Calculated properties

Task: estimate the r2SCAN+U result for MnFe2Sb2P6O24 (R-3) (at T = 300 K).
Answer: phonon frequency below which 50% of the heat is carried 75 cm^-1 and phonon frequency below which 90% of the heat is carried 330 cm^-1

Q: What does r2SCAN+rVV10 give for Ca5Se4S (Immm) (at 300 K)?
A: The phonon frequency below which 50% of the heat is carried is 64 cm^-1 and the phonon frequency below which 90% of the heat is carried is 128 cm^-1.

Task: estimate the r2SCAN+rVV10 result for CdInSbTe (R3m) (at 300 K).
Answer: phonon frequency below which 50% of the heat is carried 27 cm^-1 and phonon frequency below which 90% of the heat is carried 59 cm^-1

Q: What does r2SCAN+U give for Dy2CoS2O14Te2 (P-1) (at T = 300 K)?
A: The phonon frequency below which 50% of the heat is carried is 42 cm^-1.

Q: What does r2SCAN+rVV10 give for HfSe3 (P21/m) (at 300 K)?
A: The phonon frequency below which 50% of the heat is carried is 43 cm^-1 and the phonon frequency below which 90% of the heat is carried is 95 cm^-1.

Q: What does r2SCAN+U give for NiFeO3 (R3) (at 600 K)?
A: The phonon frequency below which 50% of the heat is carried is 91 cm^-1 and the phonon frequency below which 90% of the heat is carried is 206 cm^-1.

Task: estimate the r2SCAN+rVV10 result for CdAs2 (Pna21) (at T = 300 K).
Answer: phonon frequency below which 50% of the heat is carried 26 cm^-1 and phonon frequency below which 90% of the heat is carried 78 cm^-1

Q: What does r2SCAN+U give for FeNiLaCaO6 (Pc) (at T = 600 K)?
A: The phonon frequency below which 50% of the heat is carried is 57 cm^-1 and the phonon frequency below which 90% of the heat is carried is 384 cm^-1.

Task: estimate the r2SCAN+U result for NbVO4 (P2/c) (at 600 K).
Answer: phonon frequency below which 50% of the heat is carried 95 cm^-1 and phonon frequency below which 90% of the heat is carried 297 cm^-1

Task: estimate the r2SCAN+rVV10 result for AlLaTe2 (Pm) (at T = 300 K).
Answer: phonon frequency below which 50% of the heat is carried 55 cm^-1 and phonon frequency below which 90% of the heat is carried 109 cm^-1

Q: What does r2SCAN+U give for CrP3O9 (P21/c) (at T = 300 K)?
A: The phonon frequency below which 50% of the heat is carried is 60 cm^-1 and the phonon frequency below which 90% of the heat is carried is 295 cm^-1.

Q: What does r2SCAN+U give for Mn2V3O8 (C2/m) (at 300 K)?
A: The phonon frequency below which 50% of the heat is carried is 67 cm^-1 and the phonon frequency below which 90% of the heat is carried is 206 cm^-1.

Task: estimate the r2SCAN+rVV10 result for BiSr3N (Pm-3m) (at T = 300 K).
Answer: phonon frequency below which 50% of the heat is carried 65 cm^-1 and phonon frequency below which 90% of the heat is carried 288 cm^-1

Task: estimate the r2SCAN+rVV10 result for Ca3AsP (P21/c) (at 600 K).
Answer: phonon frequency below which 50% of the heat is carried 49 cm^-1 and phonon frequency below which 90% of the heat is carried 175 cm^-1

Task: estimate the DFT-r2SCAN result for W2ScYN6 (C2/c) (at T = 600 K).
Answer: phonon frequency below which 50% of the heat is carried 50 cm^-1 and phonon frequency below which 90% of the heat is carried 162 cm^-1

Q: What does DFT-r2SCAN give for AlIrHfMg (F-43m) (at T = 300 K)?
A: The phonon frequency below which 50% of the heat is carried is 65 cm^-1 and the phonon frequency below which 90% of the heat is carried is 115 cm^-1.